First-principles data

| Formula | Space group | Functional | Resistivity at 300 K [μΩ cm] |
|---|---|---|---|
| trigonal Nb5MoC3N3 | P3m1 | PBEsol | 27.7 |